First-principles data

Compound & Symmetry & Functional & Result \\
\hline
IrIn4S & Imma & r2SCAN meta-GGA & unit cell volume 555.4 Å³; number of atoms in the cell 24 \\
CP3S3Sc8 & R-3m & r2SCAN meta-GGA & volume of the unit cell (hexagonal axes) 842.0 Å³; number of atoms in the cell 45 \\
KNaTe2Zn & C2/m & DFT (PBE) & unit cell volume (Z = 4) 668.4 Å³ \\
As32Be16ReSn15 & P-4 & r2SCANh & unit cell volume 1411 Å³; number of atoms in the cell 64; volume per atom 22.05 Å³ \\
As2Rh5Y & Immm & r2SCAN meta-GGA & unit cell volume (Z = 2) 258.7 Å³ \\
PtS5Se3W3 & P3m1 & r2SCAN+D3(BJ) & unit cell volume (Z = 1) 229.2 Å³ \\
Mo2TaW & Fm-3m & r2SCAN meta-GGA & unit cell volume 258.7 Å³; number of atoms in the cell 16 \\
Hf3ZrTi2Au3Cu3 & Cmm2 & BEEF-vdW & volume of the unit cell (24 atoms) 427.5 Å³ \\